Computed values

1. Mg2GaAsN4 (space group Pmn21), temperature: 300, mass of: Ga, mass: 114.8: Boltzmann equation in r2SCAN, with Ga's mass set to 114.8 orientation-averaged phonon thermal conductivity at room temperature from the Boltzmann transport equation using r²SCAN and a modified mass for one element 49.51 W/mK, lattice thermal conductivity along the most conductive direction at room temperature (BTE, r2SCAN, atomic mass of one element changed) 56.10 W/mK, smallest principal component of the lattice thermal conductivity tensor at room temperature from the Boltzmann transport equation with r²SCAN and a modified mass for one element 38.06 W/mK, κ_lat anisotropy ratio (max/min) at room temperature from the r2SCAN phonon BTE with mass substitution on a single element 1.47, orientationally averaged lattice thermal conductivity κl at room temperature with monoisotopic elements and mass substitution on one species (Peierls–Boltzmann equation, r2SCAN) 51.73 W/mK, mean phonon Γ/ω at room temperature (r2SCAN BTE, atomic mass of one species altered) 0.53 %
2. In1 Li1 S2 (space group Pna2_1, no. 33), temperature: 300, mass of: Li, mass: 107.9: Boltzmann equation in r2SCAN, with Li's mass set to 107.9 orientation-averaged phonon thermal conductivity at room temperature from the Boltzmann transport equation using r²SCAN and a modified mass for one element 5.90 W/mK, lattice thermal conductivity along the most conductive direction at room temperature (BTE, r2SCAN, atomic mass of one element changed) 6.31 W/mK, smallest principal component of the lattice thermal conductivity tensor at room temperature from the Boltzmann transport equation with r²SCAN and a modified mass for one element 5.32 W/mK, κ_lat anisotropy ratio (max/min) at room temperature from the r2SCAN phonon BTE with mass substitution on a single element 1.19, orientationally averaged lattice thermal conductivity κl at room temperature with monoisotopic elements and mass substitution on one species (Peierls–Boltzmann equation, r2SCAN) 6.15 W/mK, mean phonon Γ/ω at room temperature (r2SCAN BTE, atomic mass of one species altered) 1.67 %
3. Al1 N3 Ra3 (space group P6_3/m, no. 176), temperature: 300, mass of: Al, mass: 69.7: Boltzmann equation in r2SCAN, with Al's mass set to 69.7 (remark: without scattering by electrons) orientation-averaged phonon thermal conductivity at room temperature from the Boltzmann transport equation using r²SCAN and a modified mass for one element 2.14 W/mK, lattice thermal conductivity along the most conductive direction at room temperature (BTE, r2SCAN, atomic mass of one element changed) 3.37 W/mK, smallest principal component of the lattice thermal conductivity tensor at room temperature from the Boltzmann transport equation with r²SCAN and a modified mass for one element 1.52 W/mK, κ_lat anisotropy ratio (max/min) at room temperature from the r2SCAN phonon BTE with mass substitution on a single element 2.22, orientationally averaged lattice thermal conductivity κl at room temperature with monoisotopic elements and mass substitution on one species (Peierls–Boltzmann equation, r2SCAN) 2.14 W/mK, BTE-calculated LTC along the a axis at room temperature using r2SCAN with one element assigned a different mass 1.52 W/mK